compound & space group & method & real permittivity ε′ at 633 nm & imaginary dielectric function ε$_{2}$(633 nm) \\
\hline
beta′-NbRu & - & r2SCAN & 9.2 & 26 \\
Ba$_{3}$Ag$_{4}$In$_{2}$ & C2/m, no. 12 & r2SCAN & -7.3 & 11 \\
ZrPtAgIn & F-43m, no. 216 & r2SCAN & 3.7 & 16 \\
YScSbTe & R3m, no. 160 & r2SCAN+rVV10 & 8.3 & 9.0 \\
La$_{3}$Ga$_{4}$Cl & I4/mcm, no. 140 & r2SCAN & 4.1 & 20 \\
Nb$_{11}$W & Immm, no. 71 & r2SCAN & -3.2 & 20 \\
YHfRu$_{2}$ & P4/mmm, no. 123 & r2SCAN & 1.0 & 18 \\
MgHfIrPd & F-43m, no. 216 & r2SCAN & -6.2 & 8.3 \\
ZrNiAl-type LaPdSn & - & r2SCAN & 1.2 & 22 \\
Cu$_{3}$TeS & P2$_{1}$/m, no. 11 & r2SCAN+rVV10 & 3.2 & 2.6 \\
La$_{6}$YAl & P4/mmm, no. 123 & r2SCAN & -15 & 23 \\
Pd$_{5}$As & C2/m, no. 12 & r2SCAN & -8.1 & 21 \\
Sc5Mg2Rh2Pt & P4/mbm & r2SCAN & -5.8 & 16 \\
CaRhSi$_{3}$ & I4mm, no. 107 & r2SCAN & -9.2 & 15 \\
LaNiPdSb$_{2}$ & P4/nmm, no. 129 & r2SCAN & 0.50 & 15 \\
K$_{2}$TlSeS & P2$_{1}$/m, no. 11 & r2SCAN+rVV10 & 3.6 & 0.78 \\
ZnGa$_{2}$Al & P4/mmm, no. 123 & r2SCAN & -60 & 30 \\
HoPt$_{2}$In & P6$_{3}$/mmc, no. 194 & r2SCAN & -3.8 & 14 \\
TiVAg & I4/mmm, no. 139 & r2SCAN & -1.8 & 23 \\
Mg8Pd2In3 & Cmmm & r2SCAN & -17 & 19 \\
LaNiGa & C2/m, no. 12 & r2SCAN & 1.2 & 19 \\
Ba5SiAt4 & I4/m & r2SCAN+rVV10 & 1.4 & 4.6 \\
MnRh$_{2}$Ir & P4/mmm, no. 123 & r2SCAN & -19 & 34 \\
NbNiRhIn & F-43m & r2SCAN & 5.8 & 23 \\